{"formula": "La5Ni2As", "sg": "P21/c", "xc": "r²SCAN", "volume of the unit cell (Z = 4) [Å³]": 875.5}